DFT results

InCuBi [F-43m] by PET-OMat-S (machine-learned potential) => unit-cell volume 294.4 Å³, number of atoms in the cell 12
hexagonal PtZnGa [P6₃/mmc] by DFT-r2SCAN => cell volume V 89.16 Å³, number of formula units Z 2